CeTi7N8 in Fm-3m was studied in r²SCAN, where its volume of the conventional unit cell equals 658.6 Å³ and its number of atoms in the cell equals 64. Within GGA-PBEsol, ordered Co2As0.75P0.25 in Pm, No. 6 is found to have a volume of the unit cell of 133.6 Å³, a number of atoms in the cell of 12 and a volume per atom of 11.13 Å³. Within GGA-PBEsol, wurtzite CdSe is found to have a conventional cell volume of 113.0 Å³, a number of formula units Z of 2 and a volume per atom of 28.25 Å³. Within SevenNet-0 (machine-learned potential), CaPbSn2O6 in P4/mmm is found to have a volume of the conventional unit cell of 137.1 Å³ and a number of formula units Z of 1. Within r2SCAN+rVV10, MnNb2Te6 in C2/m, No. 12 is found to have a unit cell volume (18 atoms) of 479.9 Å³. CdV2O6 in P-31m, No. 162 was studied in GGA-PBEsol, where its volume of the unit cell (Z = 1) equals 99.86 Å³. Within PET-OMat-S (machine-learned potential), PbSnO3 in Cmcm, No. 63 is found to have a cell volume V of 293.8 Å³, a number of atoms in the cell of 20 and a volume per atom of 14.69 Å³. Within MACE-MPA-0 (machine-learned potential), CoCu2In in P4/mmm, No. 123 is found to have a volume of the unit cell of 55.48 Å³, a number of formula units Z of 1 and a volume per atom of 13.87 Å³. Within GGA-PBEsol, Li3SbS3 in R3c, No. 161 is found to have a cell volume (hexagonal axes) of 801.5 Å³ and a number of formula units Z of 6. TaPt6Ga in P4/mmm, No. 123 was studied in r²SCAN, where its cell volume V equals 122.6 Å³ and its number of atoms in the cell equals 8. Within r²SCAN, HgGa4Sb4Te in R3m, No. 160 is found to have a unit-cell volume (hexagonal axes, 30 atoms) of 900.5 Å³. ErZrIr6 in P4/mmm, No. 123 was studied in r²SCAN, where its unit-cell volume (Z = 1) equals 126.1 Å³.